Q: What does r2SCAN give for orthorhombic InSn4 in Cmmm?
A: The volume of the unit cell is 273.9 Å³, the number of formula units Z is 2 and the volume per atom is 27.39 Å³.

Task: estimate the r2SCAN result for tetragonal Li2MnSn in P4/nmm.
Answer: volume of the conventional unit cell (Z = 2) 138.6 Å³

Q: What does PBEsol give for Ni4Au3Al in Fmmm?
A: The unit cell volume (32 atoms) is 421.3 Å³.

Task: estimate the r2SCAN result for CuMoO4 in Cmcm.
Answer: unit cell volume 306.2 Å³ and number of atoms in the cell 24